Compound, System, Functional, Remark, Standard deviation over sites of the 0/-1 transition level above the valence band edge [eV], Standard deviation over sites of the -1/-2 transition level above the valence band edge [eV], Standard deviation over sites of the -2/-3 transition level above the valence band edge [eV], Standard deviation over sites of the -1/-3 transition level above the valence band edge [eV]
non-crystalline HfO2, Ga substituting for Hf (Ga_{Hf}), DFT-HSE06, this method failed its lab check; a learned potential made the glass, 0.13, 0.29, 0.39, 0.23